Calculated properties

When LaY3O6 in Cm is calculated with hybrid DFT (HSE06), the formation energy referenced to the P3̄m1 phases of La₂O₃ and Y₂O₃ is 18.87 meV/atom.